Simulation summary

According to r²SCAN+U+rVV10, the (10-1) surface of C6H12CaMnO12 in C2/c (ending in H (out of 3 H) over 2 H (out of 3 H) and C) has a cleavage energy per unit area of 25.9 meV/Å^2 and a mean of the two principal surface stresses (tension positive) of 0.2 N/m.
At the r²SCAN+U+rVV10 level, a C2H7FeO8P(010) slab in P21/c (top layer H, then O) shows a cleavage energy per unit area of 58.7 meV/Å^2, an energy of filled surface states above the top of the valence band of 0.11 eV and a mean of the two principal surface stresses (tension positive) of 0.3 N/m.
At the r²SCAN+rVV10 level, a Bi6SnSe10(0001) slab in R-3m (top layer Se, then Bi, Se, Bi, Se, Se, Bi, Se and Sn) shows a cleavage energy per unit area of 19.3 meV/Å^2 and a mean of the two principal surface stresses (tension positive) of 0.2 N/m.
According to r²SCAN+rVV10, the (20-1) surface of Ba3NiAu in C2/m (ending in Ba over Ba, Ba and Ni) has a cleavage energy per unit area of 38.0 meV/Å^2 and a mean of the two principal surface stresses (tension positive) of 0.1 N/m.